Simulation summary

r2SCAN meta-GGA run on Sc₂Pt₂Ga (No. 15) finished: energy above the ground-state hull = 76 meV per atom, atomisation energy per atom = 5.59 eV/atom, DOS(EF) = 0.56 per eV per atom, unrenormalized Sommerfeld coefficient γ0 = 6.55 mJ/(mol K²), mass density = 10.17 g/cc, formation energy with SOC = -1.132 eV/atom